DFT results

- hexagonal ytterbium nickel germanide YbNi2Ge [P6_3/mmc, No. 194]: r2SCAN meta-GGA interband ε_2 at 3 eV 8.1, interband ε_2 at 5 eV 6.6
- monoclinic silver tin antimonide AgSn2Sb2 [C2/m, No. 12]: r2SCAN+rVV10 partial DOS of Ag 4d states at E_F per eV and Ag atom 0.087, partial DOS of Sn 5s states at E_F per eV and Sn atom 0.068, partial DOS of Sn 5p states at E_F per eV and Sn atom 0.23, partial DOS of Sb 5s states at E_F per eV and Sb atom 0.051, partial DOS of Sb 5p states at E_F per eV and Sb atom 0.40
- L21 TiFe2Sb: r2SCAN meta-GGA real dielectric function ε_1(633 nm) 10, imaginary part of the dielectric constant at a wavelength of 633 nm 20
- β-WB, temp. 300 K: r2SCAN meta-GGA (remark: metallic, and in good metals electrons carry most of the heat; the lattice part leaves out scattering by electrons, so may be too high) electronic thermal conductivity κ_e at 300 K estimated using the Wiedemann-Franz law 56 W/mK, κ_L along a 31 W/mK, lattice thermal conductivity along the b axis 33 W/mK, c-axis lattice thermal conductivity 36 W/mK [experimental value: WB (I41/amd): thermal conductivity = 46.89 W/(m K)]